First-principles data

r2SCAN meta-GGA predicts that CaDyTiNbO4N2 (space group Pc) has a cell volume V of 237.8 Å³ and a number of atoms in the cell of 20.
r2SCAN+rVV10 gives monoclinic C$_6$H$_{10}$Cl$_6$N$_4$Sn (space group No. 14) a cell volume V (Z = 2) of 717.7 Å³.
GGA-PBEsol predicts that Ti2Se (space group P63/mmc) has a cell volume V (6 atoms) of 101.7 Å³.
r2SCAN+rVV10 gives KMg3Ti2Sb3O15 (space group P-3) a cell volume V of 557.8 Å³ and a number of atoms in the cell of 48.
r2SCAN meta-GGA predicts that Ce6PuO12 (space group R-3) has a cell volume V (hexagonal axes, Z = 3) of 885.2 Å³ and a volume per atom of 15.53 Å³.
HSE06 hybrid DFT gives rhombohedral Cs$_3$RhF$_6$ (space group No. 148) a cell volume V (hexagonal axes) of 652.3 Å³ and a number of formula units Z of 3.
GGA-PBEsol predicts that tetragonal Ru$_6$Zn$_2$SiGe$_3$ (space group No. 107) has a cell volume V of 316.6 Å³ and a number of atoms in the cell of 24.
PET-OMat-S (machine-learned potential) predicts that rhombohedral Ta$_2$RuCo$_3$ (space group No. 166) has a cell volume V (hexagonal axes, Z = 3) of 241.0 Å³.
r2SCAN meta-GGA predicts that cubic AlCr$_2$S$_4$ (space group No. 227) has a cell volume V (56 atoms) of 1013 Å³.
PET-MAD-S 1.6 (machine-learned potential) gives InAl2As3 (space group P3m1) a cell volume V (Z = 2) of 296.3 Å³.
AM05+U gives cubic Sr$_3$CaO$_4$ (space group No. 221) a cell volume V of 130.6 Å³ and a number of atoms in the cell of 8.
PET-OMAD-S (machine-learned potential) predicts that hexagonal NbC (niobium(IV) carbide) (space group No. 194) has a cell volume V of 51.75 Å³ and a number of atoms in the cell of 4.